First-principles data

tetragonal AgFe2Y5 in I4/mcm, tetragonal by r2SCAN => calculated band gap 0.0 eV
triclinic HgSr35Ba18O54 in P1, triclinic by r2SCAN => calculated band gap 2.4 eV
monoclinic Mg2SiGeO6 in C2/m, monoclinic, 1 + 1 superlattice by PBEsol0 => calculated band gap 6.3 eV
monoclinic PdAcCsO3 in C2/m, monoclinic by HSE06 => calculated band gap 1.9 eV